First-principles data

r2SCAN meta-GGA gives Ga₂Al₅ [P3̄m1] a total spin moment of 0.00 μB per formula unit.

DFT (PBEsol) predicts that Fe₂Co₄Pd [R3m] (remark: another spin order may be lower) has a total magnetic moment per formula unit of 11.94 μB.

r2SCAN+rVV10 gives HgMn₃Te₄ [P4̄m2] a net moment per formula unit of 0.00 μB.

r2SCAN+rVV10 predicts that CuCd2AlTe4 [I-4] has a net magnetic moment of 0.00 μB per formula unit.

r2SCAN meta-GGA gives NaNi₂P₂O₈ [P2₁/c] (remark: another spin order may be lower) a net magnetisation of 3.02 μB per formula unit.

r2SCAN+rVV10 predicts that V₂Au₃P₃ [P6̄m2] has a total spin moment of 0.00 μB per formula unit.

HSE06 hybrid DFT predicts that Cs₂RbTaS₄ [P2₁2₁2₁] has a magnetic moment per formula unit of 0.00 μB.

r2SCAN+rVV10 gives Ba₈Bi₄Rh₃IrO₂₀ [P1] a net moment per formula unit of 0.00 μB.

r2SCAN meta-GGA predicts that TiTaFe₆ [P6̄m2] has a net magnetic moment of 11.96 μB/formula unit.

r2SCAN+rVV10 predicts that In₄GeSb₂Te [I4̄2m] has a net moment per formula unit of 0.00 μB.

r2SCAN+rVV10 gives Rb₂Sc₂PaTe₆ [C2/m] a net moment per formula unit of 1.00 μB.

r2SCAN meta-GGA predicts that Lu₃ScS₆ [R3] has a magnetic moment of 0.00 μB/formula unit.